Calculated properties

compound	symmetry	functional	result
Ca-Co-Zn compound Ca2CoZn2	Immm	PET-OMat-S (machine-learned potential)	unit cell volume 217.5 Å³; number of formula units Z 2; volume per atom 21.75 Å³
LaCo2BGe	I4mm	PET-OMat-S (machine-learned potential)	unit cell volume 154.6 Å³; number of formula units Z 2; volume per atom 15.46 Å³
nickel germanide Ni2Ge	P6_3/mmc	PBEsol	unit cell volume (Z = 2) 68.49 Å³
AlBAs2	R3m	PET-OMat-S (machine-learned potential)	unit cell volume (hexagonal axes, 12 atoms) 224.8 Å³
Mo2NbSb	P42/mmc	LDA	unit cell volume 131.8 Å³; number of atoms in the cell 8
Lu2Mg2Co15	R-3m	r²SCAN	unit cell volume (hexagonal axes, Z = 3) 734.2 Å³; volume per atom 12.88 Å³
Li-Ti-Ir compound LiTiIr2	P4/mmm	r²SCAN	unit cell volume (4 atoms) 53.80 Å³
Sc4HfTiN6	C2	r²SCAN	unit cell volume 265.0 Å³; number of atoms in the cell 24; volume per atom 11.04 Å³
yttrium nickel mercury silicide YNiHgSi2	I-4m2	HISS	unit cell volume 170.6 Å³; number of atoms in the cell 10; volume per atom 17.06 Å³
Ti4AlC2As	P-6m2	MACE-MPA-0 (machine-learned potential)	unit cell volume (8 atoms) 108.2 Å³; volume per atom 13.52 Å³
Hf3Zr6Ti3Fe2Se4	P31m	CHGNet 0.3.0 (machine-learned potential)	unit cell volume 335.4 Å³; number of formula units Z 1; volume per atom 18.64 Å³
RuGeSi	P-62m	r²SCAN	unit cell volume (Z = 3) 131.3 Å³
Mn-Ga compound Mn5Ga6	C2/m	r²SCAN	unit cell volume 330.7 Å³; number of formula units Z 2
scandium indium nitride ScInN2	P4/mmm	r²SCAN	unit cell volume (4 atoms) 48.48 Å³; volume per atom 12.12 Å³
Au-Mg compound Au3Mg2	P-3m1	CHGNet 0.3.0 (machine-learned potential)	unit cell volume 102.6 Å³; number of formula units Z 1; volume per atom 20.51 Å³
niobium iron boride NbFeB3	Cmcm	PBEsol	unit cell volume 171.6 Å³; number of atoms in the cell 20
LaTe3	Cmcm	optB86b-vdW	unit cell volume (16 atoms) 512.5 Å³
Cd3Hg2SeS4	Imm2	PET-MAD-S 1.6 (machine-learned potential)	unit cell volume (20 atoms) 526.8 Å³; volume per atom 26.34 Å³
Sc3SeS2	P6_3mc	r²SCAN	unit cell volume (12 atoms) 224.2 Å³
lanthanum molybdenum nitride LaMoN3	Pmc2_1	HSE06	unit cell volume (Z = 2) 137.0 Å³; volume per atom 13.70 Å³
iron gallium oxide FeGaO4	I4_1md	PBEsol	unit cell volume (Z = 4) 226.6 Å³
K5TlBi4Se2S8	R-3m	r2SCAN+rVV10	unit cell volume (hexagonal axes, 60 atoms) 1626 Å³
Be2Zn3S4Se	I-4m2	HSE06	unit cell volume 363.3 Å³; number of atoms in the cell 20; volume per atom 18.17 Å³
ScPt2In	Fm-3m	r²SCAN	unit cell volume 280.7 Å³; number of atoms in the cell 16; volume per atom 17.55 Å³